Computed values

r2SCAN predicts that Mo7Mn [Im-3m] has a largest atomic moment of 3.22 μB, a magnetisation of 0.22 T, a size of the spin polarisation at Fermi level of 2 % and a lead of parallel spins over the best other order of 147.3 meV per magnetic atom.